Computed values

monoclinic ordered Mg₀.₅Zn₀.₅GaAlTeSe₃ (C2) | r2SCAN+rVV10 | average volume per atom 26.0 A^3/atom